With G0W0 from HSE06, we obtain for Na4CuO3 in Cm (start: HSE06) a G0W0 quasiparticle band gap with an HSE06 starting point of 4.10 eV, a G0W0/HSE06 lowest spin-allowed direct bandgap of 4.11 eV, an energy separation between spin-up and spin-down conduction band minima from one-shot GW on HSE06 of 0.00 eV and a VBM spin splitting (G0W0, HSE06 starting point) of 0.00 eV.